r2SCAN+rVV10 gives CuZnCoFeS4 (space group I-4) a volume of 18.2 Å³/atom.
r2SCAN+rVV10 gives a film of cubic Sr3SnO(110) on cubic TiN(100), coincidence cell 2 a work of separation of 0.614 J/m², a shortest distance across of 2.62 Å and a contact potential of -0.923 eV.
r2SCAN+SOC gives monoclinic CdC6O4Cl2·3H2O (space group C2/c) (remark: The undoped crystal's own electrons and holes change the coefficient by 10 μV/K or more up to 10¹⁸ per cm³ at 900 K, and the second set's often at heavier doping and lower temperature too. Those values hang on the gap, and on giving electrons and holes the same relaxation time. r2SCAN usually makes a gap too narrow. HSE06 gives these bands a gap of 2.11 eV; The holes are so heavy that they may hop rather than move in bands, which the calculation assumes) a undoped conductivity over relaxation time (900 K) of 0.0015 ×10¹⁸ per Ω m s.
DFT-r2SCAN predicts that monoclinic SrPtAg (space group P21/c) has an electrons per atom (filled shells, Pt 5d) of 9.4, a band centre from the Fermi level (filled shells, Pt 5d) of -2.67 eV, an electrons per atom (filled shells, Ag 4d) of 9.9 and a band centre from the Fermi level (filled shells, Ag 4d) of -4.71 eV.
DFT-HSE06 predicts that interstitial N in amorphous GeO2 (remark: this method missed its lab check; a learned potential made the glass) has a standard deviation over sites of the vertical level above valence band (charge +1 to 0) of 0.37 eV, a standard deviation over sites of the vertical level above valence band (charge 0 to +1) of 0.30 eV, a standard deviation over sites of the vertical level above valence band (charge -1 to 0) of 0.42 eV and a standard deviation over sites of the vertical level above valence band (charge -2 to -1) of 0.18 eV.
r2SCAN+rVV10 shifted to the HSE06 gap predicts that trigonal CsTlRuBr6 (space group P312) has an onset of direct absorption at 10 per μm of 1.42 eV.
DFT-r2SCAN gives the (110) surface of tetragonal Ta3V2C5 (space group I4/mmm) (6.5 Å film) a work function of 3.65 eV.
PBEsol+U predicts that ilmenite-type NiTiO3 (remark: of the electrons alone, at long wavelengths, on the crystal relaxed again in that) has a refractive index of 2.42 and a birefringence of 0.202.
DFT-r2SCAN gives orthorhombic Mg3Ni4Ge4 (space group Immm) a wavelength (dip in reflectance) of 390 nm and a reflectance (dip in reflectance) of 44 %.
DFT-r2SCAN gives CsNdNb2O7 (space group Pmc21) (remark: signs depend on the cell's orientation) a piezoelectric strain coefficient (d15) of 0.7 pC/N, a piezoelectric strain coefficient (d24) of 21.3 pC/N, a piezoelectric strain coefficient (d31) of -2.5 pC/N, a piezoelectric strain coefficient (d32) of -2.4 pC/N and a piezoelectric strain coefficient (d33) of 9.0 pC/N.
DFT-r2SCAN predicts that orthorhombic PaFe2B6 (space group Immm) has a reflectance (450 nm) of 45 %, a reflectance (550 nm) of 56 %, a reflectance (633 nm) of 56 % and a reflectance (650 nm) of 55 %.
BEEF-vdW gives cubic Ga4As3N (space group Pm-3m) a formation energy of 0.34 eV/atom.
r2SCAN+U predicts that V4O9 (space group Pnma) has a plasma frequency of 1.31 eV, a rms Fermi velocity of 2.80 ×10⁵ m/s, a resistivity times mean free path of 80.6 ×10⁻¹⁶ Ω m², a lowest plasma frequency of 0.06 eV, a highest plasma frequency of 2.27 eV and a resistivity times mean free path along best axis of 26.9 ×10⁻¹⁶ Ω m².
r2SCAN+SOC predicts that monoclinic Hg3(SO4)2(OH)2·H2O (space group C2/c) has a valence spin splitting of 0.00 meV, a valence spin splitting coefficient α of 0.00 eV Å, a conduction spin splitting of 0.00 meV and a conduction spin splitting coefficient α of 0.00 eV Å.
r2SCAN+rVV10 with HSE06 band edges gives C on O's site in GeO (space group Pca21) (in the growth that favours it most) (remark: further charges may be stable) a formation energy with Fermi level in mid gap of 2.89 eV.
DFT-r2SCAN gives BaAuO2 (space group P63/mmc) a formation energy of -1.51 eV/atom.